Task: estimate the PBEsol result for cadmium arsenide (CdAs2) [I4122, #98].
Answer: conventional cell volume 294.9 Å³, number of formula units Z 4 and volume per atom 24.57 Å³

Q: What does HSE06 give for niobium tungsten titanium silicide (Nb2WTiSi4) [Pmm2, #25]?
A: The unit cell volume (Z = 1) is 121.6 Å³ and the volume per atom is 15.20 Å³.

Task: estimate the PET-OMAD-S (machine-learned potential) result for Sn2Si3Ge [Cm, #8].
Answer: conventional cell volume (12 atoms) 296.3 Å³

Q: What does PBE give for lithium zinc silicide (Li2Zn3Si) [P63/mmc, #194]?
A: The conventional cell volume is 187.0 Å³, the number of atoms in the cell is 12 and the volume per atom is 15.58 Å³.

Task: estimate the r2SCAN+rVV10 result for LaAg2Cl5 [C2/c].
Answer: unit cell volume 851.8 Å³, number of atoms in the cell 32 and volume per atom 26.62 Å³

Q: What does r2SCAN+rVV10 give for Mg3PON3 [Pmn21, #31]?
A: The volume of the unit cell (16 atoms) is 176.8 Å³.

Task: estimate the r2SCAN result for pyrite-type AuSb2.
Answer: unit cell volume 305.5 Å³, number of formula units Z 4 and volume per atom 25.46 Å³

Task: estimate the PET-OMat-S (machine-learned potential) result for hafnium oxide (HfO2) [I4/m, #87].
Answer: unit cell volume 350.1 Å³ and number of atoms in the cell 24

Task: estimate the r2SCAN+D3(BJ) result for C24H15PF6O8S8 [P-1, #2].
Answer: unit cell volume 691.6 Å³ and number of formula units Z 1

Q: What does PBEsol give for the Sr-Ca-La compound Sr6Ca5La3 [Pm, #6]?
A: The conventional cell volume (Z = 1) is 608.5 Å³ and the volume per atom is 43.47 Å³.

Q: What does LDA give for cubic perovskite CaCsCl3?
A: The unit cell volume is 144.7 Å³ and the number of formula units Z is 1.

Task: estimate the PET-OMat-S+D3(BJ) (machine-learned potential) result for Cd5PbS5Te [Cm, #8].
Answer: unit cell volume 660.0 Å³, number of formula units Z 2 and volume per atom 27.50 Å³

Task: estimate the PBE result for zircon-type CrCaO4.
Answer: unit cell volume 339.9 Å³, number of atoms in the cell 24 and volume per atom 14.16 Å³

Task: estimate the PET-OMAD-S (machine-learned potential) result for Mg3BeS3Se [R3m, #160].
Answer: unit cell volume (hexagonal axes) 508.1 Å³ and number of atoms in the cell 24

Q: What does r2SCAN give for EuBa2O3Br [P4/nmm, #129]?
A: The volume of the conventional unit cell is 307.0 Å³ and the number of atoms in the cell is 14.

Q: What does r2SCAN+SOC give for the Au-In-Bi compound Au2InBi [P-6m2, #187]?
A: The volume of the conventional unit cell is 96.11 Å³, the number of formula units Z is 1 and the volume per atom is 24.03 Å³.